DFT-PBEsol predicts that strontium orthogermanate (Sr2GeO4) (I4/mmm) has a lowest optical phonon at the zone centre (negative if imaginary) of 125.8 cm⁻¹, a mean electronic relative permittivity of 4.101, a long-wavelength refractive index (mean over directions) of 2.025 and a birefringence (extraordinary less ordinary index) of -0.005.